{"formula": "Li2MgBr4", "sg": "Cmmm", "xc": "hybrid DFT (HSE06)", "volume [Å^3/atom]": 24}
{"formula": "Al3AuO6", "sg": "P-1", "xc": "hybrid DFT (HSE06)", "distance from gold to the furthest atom in its first coordination sphere [Å]": 1.980}
{"formula": "Mg3CuGa3Ge2", "sg": "P-62m", "xc": "DFT (r2SCAN)", "wavelength of the reflectance dip [nm]": 500, "reflectivity at the dip wavelength [%]": 60}
{"formula": "Zr2VPtN", "sg": "P4/mmm", "xc": "DFT (r2SCAN)", "shear modulus μ [GPa]": 103, "E [GPa]": 263, "Poisson's ratio ν": 0.27, "ρ_calc [g cm⁻³]": 9.41, "bulk modulus of elasticity [GPa]": 192, "universal anisotropy": 0.39}
{"formula": "SrCa2F6", "sg": "I4/mmm", "xc": "DFT (r2SCAN)", "square root of the per-axis mean-square displacement (MSD) of Sr at 0 K [Å]": 0.038, "square root of the per-axis mean-square displacement (MSD) of Ca at 0 K [Å]": 0.047, "square root of the per-axis mean-square displacement (MSD) of F at 0 K [Å]": 0.062}
{"formula": "K2NiF4-type Sr2HfO4", "xc": "DFT (r2SCAN)", "electron DOS effective mass [m0]": 1.2, "electron effective density of states (Nc) at 300 K [cm^-3]": 3.1e+19, "E_CB2 − E_CB1 [eV]": 0.29, "hole effective mass [m0]": 1.8, "hole DOS effective mass [m0]": 3.6, "hole effective density of states (Nv) at 300 K [cm^-3]": 1.7e+20}
{"formula": "W2Ti2Ge3Si5", "sg": "P4mm", "xc": "HSEsol", "density of states N(E) averaged over approximately E_F ± 0.4 eV [states/eV per atom]": 0.263}
{"formula": "La5Ag2Sn", "sg": "I4/mcm", "case": "V(La)^× defect (14-fold site), 32-atom supercell, referenced to the pure elements", "xc": "hybrid DFT (HSE06)", "remark": "doubtful: it includes the strain energy of another functional's geometry", "E_f [eV]": 1.3}